Formula, Symmetry, Functional, Remark, Net moment [μB/formula unit]
Ba2MnGe3, Fddd, PBE, another spin order may be lower, 3.82
Pr3PS2, Immm, r2SCAN, 4f moments left out, 0.00